Computed values

Q: What does r²SCAN give for TbNd2Rb3O6 in C2/m (remark: 4f levels left out)?
A: The ΔE_hull is 4 meV/atom and the ρ_calc is 6.03 g/cm^3.

Q: What does r2SCAN+U give for Ti2NpK3O8 in P-3m1?
A: The ΔE_hull is 81 meV/atom and the ρ_calc is 4.12 g/cm^3.

Q: What does r2SCAN+rVV10 give for SnMg5Cl12 in C2/m?
A: The ΔE_hull is 35 meV/atom, the atomization energy per atom is 3.60 eV/atom, the ρ_calc is 2.63 g/cm^3 and the formation enthalpy with spin-orbit coupling is -2.024 eV/atom.

Task: estimate the r²SCAN result for IrPbBa2O6 in C2/m.
Answer: ΔE_hull 32 meV/atom, atomization energy per atom 4.98 eV/atom, ρ_calc 8.03 g/cm^3 and formation enthalpy with spin-orbit coupling -1.849 eV/atom

In experiments on TiRhLiO4 (spinel, Fd-3m), the density is 4.94 g/cm³ (X-ray).
Q: What does r²SCAN give for TiRhLiO4 in Imma?
A: The ΔE_hull is 0.0 meV/atom, the atomization energy per atom is 5.56 eV/atom and the ρ_calc is 4.98 g/cm^3.

Task: estimate the r2SCAN+rVV10 result for C10H16ClNO in P21.
Answer: ΔE_hull 128 meV/atom, atomization energy per atom 4.50 eV/atom and ρ_calc 1.29 g/cm^3

Q: What does r2SCAN+rVV10 give for Cd5Ga2Se8 in I-4m2?
A: The ΔE_hull is 25 meV/atom, the atomization energy per atom is 2.99 eV/atom and the ρ_calc is 5.48 g/cm^3.

Task: estimate the r²SCAN result for NbTaScO6 in P4_2nm.
Answer: ΔE_hull 59 meV/atom, atomization energy per atom 7.13 eV/atom, ρ_calc 6.44 g/cm^3 and formation enthalpy with spin-orbit coupling -3.192 eV/atom

Q: What does r2SCAN+rVV10 give for KN2H6Br in C2/c?
A: The ΔE_hull is 18 meV/atom, the atomization energy per atom is 3.27 eV/atom and the ρ_calc is 2.03 g/cm^3.

Task: estimate the r2SCAN+rVV10 result for ScRb3As2 in Ibam.
Answer: ΔE_hull 0.0 meV/atom, atomization energy per atom 2.99 eV/atom and ρ_calc 3.44 g/cm^3

Q: What does r²SCAN give for Ga8O5(BO4)(BO3)3 in Cm?
A: The ΔE_hull is 31 meV/atom, the atomization energy per atom is 5.51 eV/atom and the ρ_calc is 4.35 g/cm^3.

Q: What does r²SCAN give for weberite-type TaY3O7 in C222_1?
A: The ΔE_hull is 0.0 meV/atom, the atomization energy per atom is 7.37 eV/atom, the ρ_calc is 6.35 g/cm^3 and the formation enthalpy with spin-orbit coupling is -3.715 eV/atom.